According to PBEsol+DMFT, ZrTaNb2 (Fm-3m) has a Sommerfeld constant of 18.956 mJ/(mol K²).
According to PBEsol+DMFT, Ni$_{5}$Cu$_{2}$ (C2/m, No. 12) has a Sommerfeld constant of 95.13 mJ/(mol K²).